* KBiO2 (C2/c): PBE0 electronic band gap at the PBE0 level 3.30 eV
* hexagonal K₃CuO₃ (P6₃/m, no. 176): PBE0 electronic band gap at the PBE0 level 3.06 eV
* LaB2N3 (Cm): PBE0 electronic band gap at the PBE0 level 3.58 eV
* rhombohedral BHS (R3m, no. 160): PBE0 electronic band gap at the PBE0 level 5.64 eV